Crystal, Space group, Functional, Remark, Result
LaRh2PtB2, Cmmm, r²SCAN, -, net moment per formula unit 0.00 μB
Eu2SbH, P4/nmm, r²SCAN, -, magnetic moment 14.0 μB/formula unit
Li5Ti2V3O10, P-1, r²SCAN+U, the magnetic order is undecided, total magnetic moment 2.0 μB/formula unit
NbMo3Se2Te6, P3m1, TPSS, "doubtful: a missing or small moment may come from starting with too little spin, or none", net moment 0.00 μB/formula unit
MnScCrO8, Pmmn, r²SCAN+rVV10, -, magnetic moment per formula unit 0.00 μB
C15 NbCo2, -, rev-vdW-DF2, -, total spin moment 0.00 μB/formula unit
TiFe6Al6, P6/mmm, r²SCAN, -, total magnetic moment 11.74 μB per formula unit
TiW2O7, P-1, HSE06+D3, -, total spin moment 0.00 μB/formula unit
AcNi2Sb2, P4mm, r²SCAN, -, total magnetic moment 0.00 μB/formula unit
Rb5RhSO2, P4/mmm, GGA-PBEsol, another spin order may be lower, magnetic moment per formula unit 2.00 μB
NpCoB4, P6/mmm, r²SCAN, -, total magnetic moment 0.00 μB per formula unit
SrRh3Cu2, P6/mmm, r²SCAN, -, magnetic moment per formula unit 0.00 μB
Li4NiSi2O7, P1, r²SCAN+U, -, magnetic moment 0.00 μB per formula unit
Na2CdS2, Pbcn, r²SCAN+rVV10, -, net moment per formula unit 0.00 μB
L21 Ni2NbSn, -, r²SCAN, -, magnetic moment 0.00 μB/formula unit
Lu2NiSb2, I-42d, r²SCAN+rVV10, -, total magnetic moment 0.00 μB/formula unit
Re2IrAl2, I4/mmm, r²SCAN, -, magnetic moment 0.00 μB/formula unit
MgIrO4, Pnc2, r²SCAN, -, total magnetic moment 0.00 μB per formula unit
Na3LuF6, P21/m, r²SCAN, -, magnetic moment per formula unit 0.00 μB
Fe2Ga2Te5, P4, r²SCAN+rVV10, -, magnetic moment 0.00 μB/formula unit
Hf4Cr2IrRh, P4/mmm, GGA-PBEsol, another spin order may be lower, total magnetic moment per formula unit 1.65 μB
Ca2CuN2, I4/mmm, r²SCAN, -, magnetic moment 0.97 μB per formula unit
Sc4NiB6, Cmmm, r²SCAN, -, total magnetic moment per formula unit 0.00 μB
Nd2Cd6Se9, P-31m, r²SCAN, 4f moments left out, net magnetic moment 0.00 μB/formula unit